At the r²SCAN+rVV10 level, Cu2SiSe3 in Cc shows a magnetic moment of 0.00 μB per formula unit.
According to r²SCAN+rVV10, Hg₂CdTe₃ in No. 36 has a magnetic moment of 0.00 μB per formula unit.
At the r²SCAN+rVV10 level, PdTiTe₂ in No. 164 (remark: the magnetic order is undecided) shows a magnetic moment of 0.00 μB per formula unit.
According to r²SCAN+rVV10, Sn3NbTe5 in P3 (remark: the magnetic order is undecided) has a magnetic moment of 0.43 μB per formula unit.
According to r²SCAN, Hg3MnSe4 in P-43m has a magnetic moment of 0.00 μB per formula unit.
At the r²SCAN level, Ti₆Rh₇Ga₁₆ in No. 225 shows a magnetic moment of 0.00 μB per formula unit.
According to r²SCAN, Sc₅Se₆ in No. 12 has a magnetic moment of 0.00 μB per formula unit.
At the GGA-PBEsol level, MoFe₂B₄ in No. 71 (remark: other calculations of this phase find no net moment) shows a magnetic moment of 1.39 μB per formula unit.
At the r²SCAN level, La3Ni2Sn3 in Cmcm shows a magnetic moment of 0.00 μB per formula unit.
At the GGA-PBE level, Mn3Rh4Bi in R-3m shows a magnetic moment of 13.89 μB per formula unit.
At the r²SCAN+U level, MnFeRe₂O₈ in No. 2 shows a magnetic moment of 7.00 μB per formula unit.
At the r²SCAN level, skutterudite Ge₃Ir₂Se₃ shows a magnetic moment of 0.00 μB per formula unit.
According to r²SCAN, La₂Ru₃Ge₅ in No. 72 has a magnetic moment of 0.00 μB per formula unit.
At the DFT-LDA level, diiron trioxide in No. 167 (remark: not the ground state) shows a magnetic moment of 0.00 μB per formula unit.
At the GGA-PBE level, Li₂AgSn in No. 225 shows a magnetic moment of 0.00 μB per formula unit.
At the r²SCAN+U level, Fe₄(PO₄)₃ in No. 9 shows a magnetic moment of 0.00 μB per formula unit.
According to r²SCAN, Fe4Co3Ni in Cmmm (remark: another spin order may be lower) has a magnetic moment of 18.30 μB per formula unit.
According to r²SCAN+rVV10, Zn₂₆SnTe₂₇ in No. 156 has a magnetic moment of 0.00 μB per formula unit.
At the r²SCAN level, TiVO4 in I-4m2 shows a magnetic moment of 1.00 μB per formula unit.
At the r²SCAN level, RbNiCrF₆ in No. 131 shows a magnetic moment of 5.00 μB per formula unit.
According to r²SCAN, HgMn(SeCN)₄ in No. 82 has a magnetic moment of 0.00 μB per formula unit.
According to r²SCAN, Zr₅Ga₂Si in No. 140 has a magnetic moment of 1.59 μB per formula unit.
According to GGA-PBEsol, CePt in Cmcm has a magnetic moment of 0.38 μB per formula unit.
According to r²SCAN+rVV10, SnSbTe₂Cl in No. 160 has a magnetic moment of 0.00 μB per formula unit.
According to GGA-PBEsol, LaAuSb₂ in No. 129 has a magnetic moment of 0.00 μB per formula unit.
According to HSE12s, MnRu₂RhGa₂ in No. 12 (remark: not the ground state) has a magnetic moment of 3.58 μB per formula unit.
According to r²SCAN, Zr3C2Te in P-3m1 has a magnetic moment of 0.00 μB per formula unit.
According to r²SCAN, Co₄Pd₆Pt₄Be in No. 139 has a magnetic moment of 10.28 μB per formula unit.
According to r²SCAN+rVV10, NaGeCl₃ in No. 161 has a magnetic moment of 0.00 μB per formula unit.
According to optB86b-vdW, PbSe2 in P63mc has a magnetic moment of 0.00 μB per formula unit.
At the LDA (VWN) level, L12 Ni3Fe in Pm-3m shows a magnetic moment of 4.70 μB per formula unit.
At the r²SCAN level, NaTi₄Ni₃O₁₂ in No. 204 (remark: another spin order may be lower) shows a magnetic moment of 5.0 μB per formula unit.